First-principles data

When RuPtP (space group Pnma) is calculated with r2SCAN, the L* (CIELAB colour) is 77, the a* (CIELAB colour) is 1, the CIE 1976 b* coordinate is 8 and the chroma in the CIE L*a*b* colour space is 8. We ran r2SCAN on Hf4Rh3Zn (space group I4/mmm) and found that its L* (CIELAB colour) is 73, its a* (CIELAB colour) is 4, its CIE 1976 b* coordinate is 8 and its chroma in the CIE L*a*b* colour space is 9. We ran r2SCAN on Ta4BS5 (space group C2/m) and found that its L* (CIELAB colour) is 73, its a* (CIELAB colour) is -1, its CIE 1976 b* coordinate is -3 and its chroma in the CIE L*a*b* colour space is 3. We ran r2SCAN on Hf4GaP (space group P4/mcc) and found that its L* (CIELAB colour) is 76, its a* (CIELAB colour) is 1, its CIE 1976 b* coordinate is 2 and its chroma in the CIE L*a*b* colour space is 2. When MgHf2In (space group P4/mmm) is calculated with r2SCAN, the L* (CIELAB colour) is 75, the a* (CIELAB colour) is 1, the CIE 1976 b* coordinate is 0.00 and the chroma in the CIE L*a*b* colour space is 1. When YIr3 (space group R-3m) is calculated with r2SCAN, the L* (CIELAB colour) is 83, the a* (CIELAB colour) is 1, the CIE 1976 b* coordinate is 4 and the chroma in the CIE L*a*b* colour space is 4. When NiPtP (space group P21/m) is calculated with r2SCAN, the L* (CIELAB colour) is 75, the a* (CIELAB colour) is 4, the CIE 1976 b* coordinate is 3 and the chroma in the CIE L*a*b* colour space is 5. We ran r2SCAN on TiNb2Pd8 (space group C2/m) and found that its L* (CIELAB colour) is 80, its a* (CIELAB colour) is 1, its CIE 1976 b* coordinate is 0.00 and its chroma in the CIE L*a*b* colour space is 1. When ordered TiTa0.5Nb0.5 (space group Cmcm) is calculated with r2SCAN, the L* (CIELAB colour) is 76, the a* (CIELAB colour) is 4, the CIE 1976 b* coordinate is 2 and the chroma in the CIE L*a*b* colour space is 4. When BaPt4B (space group P6/mmm) is calculated with r2SCAN, the L* (CIELAB colour) is 78, the a* (CIELAB colour) is -3, the CIE 1976 b* coordinate is 5 and the chroma in the CIE L*a*b* colour space is 6. We ran r2SCAN on Hf8In (space group I4/mmm) and found that its L* (CIELAB colour) is 78, its a* (CIELAB colour) is 1, its CIE 1976 b* coordinate is 5 and its chroma in the CIE L*a*b* colour space is 5. We ran r2SCAN on Sr3LaPd8 (space group R3m) and found that its L* (CIELAB colour) is 79, its a* (CIELAB colour) is 4, its CIE 1976 b* coordinate is 10 and its chroma in the CIE L*a*b* colour space is 11.